r²SCAN gives BSi2Sb (I-42d) a lowest q = 0 optical phonon frequency ν<sub>opt</sub> (minus sign if imaginary) of 116.5 cm^-1, an average linear CTE at 300 K of 3.997 10⁻⁶/K, a thermodynamic Grüneisen parameter γ<sub>th</sub> at 300 K of 0.673, a C<sub>p</sub> at 300 K of 77.80 J/(mol K) and an entropy at 298.15 K of 80.72 J/(mol K).
PBEsol gives BiCa<sub>2</sub>I (R-3m) a lowest q = 0 optical phonon frequency ν<sub>opt</sub> (minus sign if imaginary) of 46.31 cm^-1, an average linear CTE at 300 K of 26.08 10⁻⁶/K, a basal-plane linear expansion coefficient α<sub>⊥</sub> at 300 K of 22.44 10⁻⁶/K, a CTE ∥ c at 300 K of 33.36 10⁻⁶/K, a thermodynamic Grüneisen parameter γ<sub>th</sub> at 300 K of 1.726 and a C<sub>p</sub> at 300 K of 101.16 J/(mol K).
r²SCAN predicts that IrPTe (P2<sub>1</sub>3) has a lowest q = 0 optical phonon frequency ν<sub>opt</sub> (minus sign if imaginary) of 111.3 cm^-1, an average linear CTE at 300 K of 5.725 10⁻⁶/K, a thermodynamic Grüneisen parameter γ<sub>th</sub> at 300 K of 1.454, a C<sub>p</sub> at 300 K of 67.44 J/(mol K) and an entropy at 298.15 K of 81.09 J/(mol K).
PET-OMAD-S (machine-learned potential) predicts that SnSi7 (Pmm2) has a lowest q = 0 optical phonon frequency ν<sub>opt</sub> (minus sign if imaginary) of 70.37 cm^-1, an average linear CTE at 300 K of 2.575 10⁻⁶/K, a thermodynamic Grüneisen parameter γ<sub>th</sub> at 300 K of 0.382, a C<sub>p</sub> at 300 K of 166.24 J/(mol K) and an entropy at 298.15 K of 186.80 J/(mol K).
PET-OMAD-S (machine-learned potential) predicts that WC-type NNb (at 2.5 gigapascals) has a lowest q = 0 optical phonon frequency ν<sub>opt</sub> (minus sign if imaginary) of 512.8 cm^-1, an average linear CTE at 300 K of 5.365 10⁻⁶/K, a basal-plane linear expansion coefficient α<sub>⊥</sub> at 300 K of 6.219 10⁻⁶/K, a CTE ∥ c at 300 K of 3.656 10⁻⁶/K, a thermodynamic Grüneisen parameter γ<sub>th</sub> at 300 K of 1.675 and a C<sub>p</sub> at 300 K of 37.62 J/(mol K). Experimentally, NNb (cubic, Fm-3m) at ambient pressure has a linear thermal expansion coefficient of 10.1 10⁻⁶/K (293 to 1273 K). Experimentally, NNb (fcc, Fm-3m) at ambient pressure has a linear thermal expansion coefficient of 10.1 10⁻⁶/K. Experimentally, NNb (phase not stated) at ambient pressure has a linear thermal expansion coefficient of 10.1 10⁻⁶/K (293 to 543 K) and a heat capacity of 43.35 J/(mol K) (298 K).
PBEsol gives K3Sb (P63/mmc) a lowest q = 0 optical phonon frequency ν<sub>opt</sub> (minus sign if imaginary) of 36.95 cm^-1, an average linear CTE at 300 K of 30.12 10⁻⁶/K, a basal-plane linear expansion coefficient α<sub>⊥</sub> at 300 K of 31.09 10⁻⁶/K, a CTE ∥ c at 300 K of 28.18 10⁻⁶/K, a thermodynamic Grüneisen parameter γ<sub>th</sub> at 300 K of 1.204 and a C<sub>p</sub> at 300 K of 101.44 J/(mol K).
PBEsol gives ordered Sn<sub>0.25</sub>Si<sub>0.75</sub> (Cmcm) a lowest q = 0 optical phonon frequency ν<sub>opt</sub> (minus sign if imaginary) of 51.58 cm^-1, an average linear CTE at 300 K of 3.258 10⁻⁶/K, a thermodynamic Grüneisen parameter γ<sub>th</sub> at 300 K of 0.486, a C<sub>p</sub> at 300 K of 21.28 J/(mol K) and an entropy at 298.15 K of 25.55 J/(mol K).
r²SCAN predicts that GaAlPN (P-4m2) has a lowest q = 0 optical phonon frequency ν<sub>opt</sub> (minus sign if imaginary) of 116.8 cm^-1, an average linear CTE at 300 K of 4.806 10⁻⁶/K, a thermodynamic Grüneisen parameter γ<sub>th</sub> at 300 K of 0.859, a C<sub>p</sub> at 300 K of 78.16 J/(mol K) and an entropy at 298.15 K of 74.76 J/(mol K).
PBEsol gives InLaTe<sub>2</sub> (Amm2) a lowest q = 0 optical phonon frequency ν<sub>opt</sub> (minus sign if imaginary) of 25.58 cm^-1, an average linear CTE at 300 K of 14.86 10⁻⁶/K, a thermodynamic Grüneisen parameter γ<sub>th</sub> at 300 K of 1.748, a C<sub>p</sub> at 300 K of 100.08 J/(mol K) and an entropy at 298.15 K of 185.08 J/(mol K).
PET-OMAD-S (machine-learned potential) gives Cs<sub>2</sub>Te<sub>5</sub> (C2/m) a lowest q = 0 optical phonon frequency ν<sub>opt</sub> (minus sign if imaginary) of 44.77 cm^-1, an average linear CTE at 300 K of 32.54 10⁻⁶/K, a thermodynamic Grüneisen parameter γ<sub>th</sub> at 300 K of 1.553, a C<sub>p</sub> at 300 K of 180.32 J/(mol K) and an entropy at 298.15 K of 375.27 J/(mol K).
r²SCAN gives AsRuV (F-43m) a lowest q = 0 optical phonon frequency ν<sub>opt</sub> (minus sign if imaginary) of 218.4 cm^-1, an average linear CTE at 300 K of 6.194 10⁻⁶/K, a thermodynamic Grüneisen parameter γ<sub>th</sub> at 300 K of 1.555, a C<sub>p</sub> at 300 K of 68.67 J/(mol K) and an entropy at 298.15 K of 80.73 J/(mol K).
PBEsol gives zircon-type BNbO<sub>4</sub> a lowest q = 0 optical phonon frequency ν<sub>opt</sub> (minus sign if imaginary) of 142.8 cm^-1, an average linear CTE at 300 K of 3.081 10⁻⁶/K, a basal-plane linear expansion coefficient α<sub>⊥</sub> at 300 K of 3.148 10⁻⁶/K, a CTE ∥ c at 300 K of 2.947 10⁻⁶/K, a thermodynamic Grüneisen parameter γ<sub>th</sub> at 300 K of 0.880 and a C<sub>p</sub> at 300 K of 90.42 J/(mol K).
PET-OMAD-S (machine-learned potential) predicts that W2IrPt (P4/mmm) has a lowest q = 0 optical phonon frequency ν<sub>opt</sub> (minus sign if imaginary) of 88.05 cm^-1, an average linear CTE at 300 K of 5.862 10⁻⁶/K, a basal-plane linear expansion coefficient α<sub>⊥</sub> at 300 K of 5.676 10⁻⁶/K, a CTE ∥ c at 300 K of 6.234 10⁻⁶/K, a thermodynamic Grüneisen parameter γ<sub>th</sub> at 300 K of 2.143 and a C<sub>p</sub> at 300 K of 97.12 J/(mol K).
PBEsol predicts that Ba2AuN (R3m) has a lowest q = 0 optical phonon frequency ν<sub>opt</sub> (minus sign if imaginary) of 54.67 cm^-1, an average linear CTE at 300 K of 13.03 10⁻⁶/K, a basal-plane linear expansion coefficient α<sub>⊥</sub> at 300 K of -0.327 10⁻⁶/K, a CTE ∥ c at 300 K of 39.74 10⁻⁶/K, a thermodynamic Grüneisen parameter γ<sub>th</sub> at 300 K of 1.095 and a C<sub>p</sub> at 300 K of 97.16 J/(mol K).
PBEsol gives ordered Ga<sub>0.25</sub>Al<sub>0.75</sub>P<sub>0.75</sub>As<sub>0.25</sub> (Pmm2) a lowest q = 0 optical phonon frequency ν<sub>opt</sub> (minus sign if imaginary) of 81.85 cm^-1, an average linear CTE at 300 K of 3.499 10⁻⁶/K, a thermodynamic Grüneisen parameter γ<sub>th</sub> at 300 K of 0.514, a C<sub>p</sub> at 300 K of 42.68 J/(mol K) and an entropy at 298.15 K of 48.44 J/(mol K).
r²SCAN predicts that pyrite-type RuS<sub>2</sub> has a lowest q = 0 optical phonon frequency ν<sub>opt</sub> (minus sign if imaginary) of 176.1 cm^-1, an average linear CTE at 300 K of 6.541 10⁻⁶/K, a thermodynamic Grüneisen parameter γ<sub>th</sub> at 300 K of 1.555, a C<sub>p</sub> at 300 K of 62.64 J/(mol K) and an entropy at 298.15 K of 56.79 J/(mol K). Measurements on it find a heat capacity of 62.2 J/(mol K) (pyrite type, 298 K) and a standard entropy of 48 J/(mol K) (cubic, 298 K).